We ran r²SCAN+rVV10 shifted to the HSE06 gap on rock-salt KBr [Fm-3m] and found that its optical absorption edge at 10 μm⁻¹ (direct transitions only) is 6.42 eV, its α_direct at λ = 589 nm is 0.00 per μm and its ideal solar conversion efficiency of a 0.5 micron thick PV cell without phonon-assisted absorption is 0.0 %.
We ran r2SCAN meta-GGA on rhombohedral Pd7Ba3B2 [R-3m] and found that its ρλ along the worst axis is 43.8 ×10⁻¹⁶ Ω m².